Simulation summary

Pt4PdS5 (Cccm), temperature: 300 by Boltzmann equation in r2SCAN -> mean lattice thermal conductivity in r2SCAN at 300 K 40.7 W/(m K), lattice thermal conductivity in its worst direction at 300 K by the Boltzmann equation in r2SCAN 32.07 W/(m K), ratio of the best direction's lattice thermal conductivity to the worst's at 300 K by the Boltzmann equation in r2SCAN 1.41, mean width of the phonons, as a share of their frequency, at 300 K by the Boltzmann equation in r2SCAN 0.30 %, share of the lattice thermal conductivity that is tunnelling between modes at 300 K by the Boltzmann equation in r2SCAN 1.00 %